Crystal  Space group  Functional  Result
Ca4MgIn3  R-3m  DFT (PBEsol)  unit cell volume (hexagonal axes, 24 atoms) 665.7 Å³; volume per atom 27.74 Å³
Sr4Ag3In  Pmm2  r2SCAN meta-GGA  unit cell volume (8 atoms) 262.1 Å³; volume per atom 32.76 Å³
TiTa2N3  P6_3/mmc  r2SCAN+SOC  unit cell volume (Z = 2) 125.2 Å³; volume per atom 10.44 Å³
BiO2  C2/c  r2SCAN+rVV10  unit cell volume (24 atoms) 335.8 Å³